Simulation summary

- Ca3IrIn3Sn2 (P-62m): DFT (r2SCAN) interband contribution to ε2 at 0.5 eV 12, interband contribution to ε2 at 0.75 eV 14, interband contribution to ε2 at 1 eV 18, interband contribution to ε2 at 1.25 eV 21, interband contribution to ε2 at 1.5 eV 28, interband contribution to ε2 at 2 eV 21
- GaAlGe (F-43m): DFT (r2SCAN) bare conduction-electron plasma energy Ep 3.62 eV, lowest plasmon energy ħω_pl 14.76 eV, localised surface plasmon Q factor (−ε1/ε2) for 633 nm light 2.1, solar absorptivity of the opaque material 12 %, VLT (10 nm film) 17 %, ⟨ε2^inter⟩ (800–2500 nm) 135
- tetragonal BaSrZrO₄ (I4mm, no. 107): hybrid DFT (HSE06) ε_inf 3.82, real part of the refractive index 1.96, birefringence δ 0.028, reflectivity below the band gap 0.104, αe 13.1 Å³ per formula unit
- tetragonal LaAuZn₂Ge (I4mm, no. 107): DFT (r2SCAN) lightness (L*) 79, redness (a*) 0.00, b* (CIELAB color) 2, metric chroma C*ab 3
- Sr₂V₀.₂₅Mn₀.₇₅O₄ (I4/mmm, no. 139), random-alloy phase: r2SCAN+U volume 13 Å^3/atom
- SiC₉.₄₄₄N₀.₆₆₇ glass (mass density 3.176 g cm⁻³): r2SCAN+rVV10 (remark: a learned potential made the glass; the glass is under strong stress) harmonic phonon specific heat at 500 K 1.15 J g⁻¹ K⁻¹, harmonic phonon specific heat at 600 K 1.30 J g⁻¹ K⁻¹
- Lu2CN2O2 (P-3m1): DFT (r2SCAN) lowest zone-centre optic mode frequency (negative when imaginary) 93.87 cm⁻¹, mean electronic dielectric constant ε∞ 3.916, polarization-averaged long-wavelength refractive index 1.979, optical birefringence (extraordinary minus ordinary) 0.297
- tetragonal LaPdGa₅ (P4/mmm, no. 123): DFT (r2SCAN) stiffness matrix element C11 151 GPa, stiffness matrix element C12 32.5 GPa, stiffness matrix element C13 47.7 GPa, stiffness matrix element C33 148 GPa, stiffness matrix element C44 38.0 GPa, stiffness matrix element C66 35.2 GPa